The O_i[0] defect in Co7Ge2Si2 (P3m1) (supercell size: 33 atoms) was studied in DFT-PBEsol, where its largest displacement of a host atom equals 0.581 Å.
CuNbO3F (P-1) was studied in DFT-r2SCAN, where its avg. Bader vol. (Cu) equals 10.4 Å³, its avg. Bader vol. (Nb) equals 9.5 Å³, its avg. Bader vol. (O) equals 14.0 Å³ and its avg. Bader vol. (F) equals 13.2 Å³.
YPdAs (F-43m) was studied in DFT-PBEsol, where its lowest zone-centre optic mode frequency (negative when imaginary) equals 153.7 cm^-1, its average κ_L at 300 K equals 4.967 W m⁻¹ K⁻¹ and its average lattice thermal conductivity of the isotopically pure crystal at 300 K equals 5.000 W m⁻¹ K⁻¹.
Fe14GaGe (Cmmm) was studied in DFT-r2SCAN, where its net magnetic moment μ equals 2.27 Bohr magnetons per atom.
Within r2SCAN+rVV10, Au2(SeO3)2(SeO4) (Cmc21) is found to have a vibrational free energy at 50 K of 70 meV per atom, a vibrational free energy at 100 K of 67 meV per atom, a vibrational free energy at 200 K of 55 meV per atom, a vibrational free energy at 298 K of 36 meV per atom, a vibrational free energy at 600 K of -58 meV per atom and a vibrational free energy at 1000 K of -237 meV per atom.
KCaIBr2 (Cmcm) was studied in r2SCAN+rVV10, where its electron DOS mass m_de equals 1.0 m₀, its N_C (300 K) equals 2.6e+19 cm^-3, its energy separation between the two lowest conduction bands equals 0.06 eV, its effective mass of a hole (m*_h) equals 1.2 m₀, its m_dh* equals 3.6 m₀ and its valence band effective density of states N_v at 300 K equals 1.7e+20 cm^-3.
The (100) surface of CaFe4Al8 (I4/mmm) (ending in Al over Al and 4 Fe and, on the other side, ending in CaAl4 over Al) was studied in DFT-r2SCAN, where its mean surface energy γ equals 1.53 J m-2 and its tensile surface stress averaged over both faces and all in-plane directions equals 1.2 N/m.
Within r2SCAN + SOC, electrons in Pb3ZrTi2O9 (Cm) is found to have a thermopower S with 1e+18 carriers/cm³ at 600 K of -681 μV/K, a thermopower S with 1e+19 carriers/cm³ at 600 K of -482 μV/K, a thermopower S with 1e+20 carriers/cm³ at 600 K of -284 μV/K and a thermopower S with 1e+21 carriers/cm³ at 600 K of -96 μV/K.
C9H10N4O3 (P-1) was studied in r2SCAN+rVV10, where its E above hull equals 316 meV per atom, its atomisation energy per atom equals 4.80 eV/atom and its density equals 1.57 g/cm^3.
Within HSE06 + SOC, electrons in Al8C3N4 (R-3m) is found to have a thermopower S with 1e+18 carriers/cm³ at 300 K of -4 μV/K, a thermopower S with 1e+19 carriers/cm³ at 300 K of -4 μV/K, a thermopower S with 1e+20 carriers/cm³ at 300 K of -4 μV/K and a thermopower S with 1e+21 carriers/cm³ at 300 K of -11 μV/K.
Within DFT-PBEsol, Al7As5Sb2 (I-4m2) (remark: doubtful) is found to have a static dielectric constant ε_0 of 12.3.
La3Te5 (P63/mcm) was studied in DFT-HSE06, where its calculated E_gap with SO coupling equals 0.00 eV.
Within DFT-PBEsol, Ag2CuSbS4 (I-4) is found to have a shear modulus (VRH average) of 17.41 GPa, a VRH Young's modulus of 48.14 GPa, a stiffness matrix element C11 of 83.30 GPa, a stiffness matrix element C12 of 63.23 GPa, a stiffness matrix element C13 of 60.37 GPa and a stiffness matrix element C33 of 78.64 GPa.
Within DFT-HSE06, Al-vacancy-assisted migration of Al-site Si in θ-alumina (-2 charge state) (remark: this method missed its lab check) is found to have an energy barrier to migration along [0 1 0] of 3.54 eV.
Within r2SCAN+rVV10, a-B0.64Si0.19Al0.17O0.638N0.638 (remark: a learned potential made the glass) is found to have a constant-volume specific heat (harmonic approximation, 100 K) of 0.238 kJ/(kg K), a constant-volume specific heat (harmonic approximation, 150 K) of 0.403 kJ/(kg K), a constant-volume specific heat (harmonic approximation, 200 K) of 0.555 kJ/(kg K), a constant-volume specific heat (harmonic approximation, 250 K) of 0.692 kJ/(kg K), a constant-volume specific heat (harmonic approximation, 300 K) of 0.812 kJ/(kg K) and a constant-volume specific heat (harmonic approximation, 400 K) of 1.00 kJ/(kg K).
Within r2SCAN+U, Cs2MnNpO6 (I4/mmm) is found to have a magnitude of the Mn spin magnetic moment with spin-orbit coupling of 3.22 μ_B.